DFT results

| compound | space group | functional | remark | result |
|---|---|---|---|---|
| ordered ZrS₁.₅Se₀.₅ | P3m1 | PBE+D3(BJ) | - | unit cell volume 136.7 Å³; number of atoms in the cell 6 |
| Ga₃PAs₂ | P6₃mc | PET-OMat-S+D3(BJ) (machine-learned potential) | - | unit cell volume 264.0 Å³; number of atoms in the cell 12 |
| cubic perovskite CsHgF3 | Pm-3m | PET-MAD-S 1.6+D3(BJ) (machine-learned potential) | - | unit cell volume 95.47 Å³; number of atoms in the cell 5 |
| rocksalt TaC | - | rev-vdW-DF2 | - | unit cell volume 89.05 Å³; number of atoms in the cell 8; volume per atom 11.13 Å³ |
| InAl₅N₆ | R32 | PET-OMAD-S+D3(BJ) (machine-learned potential) | - | unit cell volume (hexagonal axes) 375.8 Å³; number of atoms in the cell 36; volume per atom 10.44 Å³ |
| Pb₂B₂O₅ | P1 | DFT-HSE06 | - | unit cell volume (Z = 3) 371.0 Å³ |
| Mg₂PdO₄ | Cmmm | DFT-r2SCAN | - | unit cell volume (14 atoms) 150.9 Å³ |
| ordered Cs₀.₅Rb₀.₅Na₂As₀.₅P₀.₅ | C2 | SevenNet-0 (machine-learned potential) | doubtful: it relaxed to a cell whose proportions differ from the given one's by over 8% | unit cell volume (32 atoms) 1068 Å³ |
| ordered PtNiGe₀.₅Si₁.₅ | Pm | PET-OMat-S (machine-learned potential) | - | unit cell volume 112.9 Å³; number of atoms in the cell 8 |
| Ti₂SiN | P6₃/mmc | DFT-r2SCAN | - | unit cell volume (8 atoms) 97.80 Å³ |
| Sc2NbZn | P4/mmm | PET-OMat-S (machine-learned potential) | - | unit cell volume (Z = 1) 78.83 Å³ |
| TiCu₂P | Cmcm | DFT-r2SCAN | - | unit cell volume (16 atoms) 203.4 Å³ |
| Na₆CS | P-6m2 | DFT-PBEsol | - | unit cell volume 169.3 Å³; number of formula units Z 1 |
| CaGaP | Pnma | DFT-HSE06 | - | unit cell volume 262.9 Å³; number of atoms in the cell 12; volume per atom 21.91 Å³ |
| Tl₄ZrTe₄ | C2/m | MACE-MPA-0 (machine-learned potential) | doubtful: it relaxed to a cell whose proportions differ from the given one's by over 8% | unit cell volume (18 atoms) 654.9 Å³; volume per atom 36.39 Å³ |
| Sc₂IrAg | P4/mmm | DFT-PBEsol | - | unit cell volume 71.09 Å³; number of atoms in the cell 4 |